We ran r2SCAN on Rb3AcNb2O8 (#164) and found that its field gradient Vzz (Ac) is -21.1 ×10²¹ V/m², its field gradient's asymmetry (Ac) is 0.00, its field gradient Vzz (Nb) is -4.31 ×10²¹ V/m², its field gradient's asymmetry (Nb) is 0.00, its quadrupole coupling size (Nb) is 33.4 MHz and its highest NQR line (Nb) is 5.56 MHz.